First-principles data

crystal & symmetry & case & functional & remark & result & measured \\
\hline
LiOCN & R3m & - & r2SCAN+D4 & - & N EFG V_zz -0.57 10²¹ V/m²; nitrogen quadrupole asymmetry parameter 0.00; upper NQR transition frequency ν_+ of ¹⁴N 0.210 MHz & - \\
Ga2Li2Se3S & Pc, monoclinic & - & DFT (PBE) & - & enthalpy of formation -0.95 eV atom⁻¹ & - \\
CsBr3 & Pnma & - & r2SCAN+rVV10 & - & theoretical density 4.08 g cm⁻³; energy relative to competing phases -14 meV per atom; crystal binding energy relative to isolated atoms 2.41 eV atom⁻¹ & - \\
NbWSSe3 & Pmm2 & - & r2SCAN+rVV10 & - & computed energy band gap 0.00 eV & - \\
BaCO3 & P63mc & - & DFT (r2SCAN) & - & magnetic moment per atom 0.00 μB per atom & - \\
AuMgLiC4 & C2, monoclinic & - & DD-r2SCANH with spin-orbit coupling & - & computed energy band gap 4.21 eV & - \\
HfKSe2 & P63/mmc, hexagonal & - & DFT (r2SCAN) & - & theoretical density 6.24 g cm⁻³; crystal binding energy relative to isolated atoms 4.54 eV atom⁻¹; total DOS at the Fermi energy 0.39 per eV per atom & - \\
NiCuAl & P3m1 & - & DFT-LDA & - & Debye temperature derived from elastic moduli 439.9 K & - \\
PbTlOF & Pmc21, orthorhombic & - & r2SCAN+rVV10 & - & cell volume per atom 20.0 Å^3/atom & - \\
Bi5Y3O12 & I-43m, cubic & - & hybrid DFT (HSE06) & - & computed energy band gap 3.90 eV & - \\
Zn2HgS3 & P3m1, trigonal & - & DFT (PBEsol) & doubtful & average electronic part of the relative permittivity 7.794; orientationally averaged refractive index in the long-wavelength limit 2.792 & - \\
CaBiO3 & R3 & - & hybrid DFT (HSE06) & - & computed min. direct gap 2.29 eV & - \\
IrOsTa2 & I4/mmm, tetragonal & - & DFT (r2SCAN) & - & theoretical density 19.35 g cm⁻³; crystal binding energy relative to isolated atoms 8.23 eV atom⁻¹; total DOS at the Fermi energy 0.93 per eV per atom & - \\
GaAgTeSe & Cc, monoclinic & - & r2SCAN+rVV10 & - & cell volume per atom 27.2 Å^3/atom & - \\
NbZrHf4N6 & P3m1, trigonal & - & SCAN & - & computed energy band gap 0.00 eV & - \\
GeSi2N4 & P21/m, monoclinic & neutral silicon vacancy (site 1 of 2), 28-atom supercell & DFT (PBEsol) & - & net spin magnetisation per cell 4 Bohr magnetons; maximum spin magnetic moment on a single atom 0.656 Bohr magnetons & - \\
AuMnCs2Cl6 & I4/mmm, tetragonal & - & DFT (PBE) & - & largest atom-resolved magnetic moment 3.50 Bohr magnetons; spontaneous magnetization 0.15 T; min(E_non-FM) − E_FM 2.6 meV per magnetic atom & - \\
BeSO4 & I-4 & - & r2SCAN+rVV10 & - & enthalpy of formation -2.02 eV atom⁻¹ & formation enthalpy -1200.8 kJ/mol (tetragonal, 298 K) \\
GaYS2 & R-3m, rhombohedral & - & hybrid DFT (HSE06) & - & enthalpy of formation -1.50 eV atom⁻¹ & - \\
AlRe5HfLu2 & C2/m, monoclinic & - & DFT (r2SCAN) & - & enthalpy of formation -0.41 eV atom⁻¹ & - \\
InPdY & P-62m, hexagonal & - & DFT (r2SCAN) & - & theoretical density 7.89 g cm⁻³; energy relative to competing phases -49 meV per atom; crystal binding energy relative to isolated atoms 4.44 eV atom⁻¹; total DOS at the Fermi energy 0.76 per eV per atom & - \\
A15 triniobium aluminide & Pm-3n, cubic & - & DFT (PBE) & - & DOS within ~0.4 eV of E_F 1.280 states/eV per atom & - \\
caesium auride & Pm-3m, cubic & ε_biax = +2.4% in the (110) plane, all other strains zero & DFT (PBEsol) & doubtful & electron effective mass 0.23 m₀ & - \\
Pt3LuB2 & P6/mmm, hexagonal & - & DFT (PBE) & - & enthalpy of formation -0.52 eV atom⁻¹ & - \\